Simulation summary

formula, space group, theory, result
lithium oxide LiO, #12, PET-MAD-S 1.6 (machine-learned potential), unit-cell volume (8 atoms) 70.19 Å³
Ba2Ag5Au3, Ibam, r²SCAN, unit-cell volume (Z = 4) 980.0 Å³